Formula, Space group, Functional, Product of resistivity and electron mean free path along the least favourable axis [×10⁻¹⁶ Ω m²]
Ca6Pd3Pt, "P2_1/m, #11", r²SCAN, 50.8